Computed values

CsCeCuI6 in C2; r2SCAN+rVV10; average Bader volume of Cs 41.1 Å^3; average Bader volume of Ce 20.8 Å^3; average Bader volume of Cu 15.8 Å^3; average Bader volume of I 52.3 Å^3